DFT results

At the DFT-r2SCAN level, Sc2Ag2In (space group P4/mbm) shows a conventional cell volume (Z = 2) of 205.5 Å³. At the DFT-PBEsol level, TaNb₂C₃ (space group P6̄m2) shows a unit-cell volume of 154.9 Å³ and a number of atoms in the cell of 12.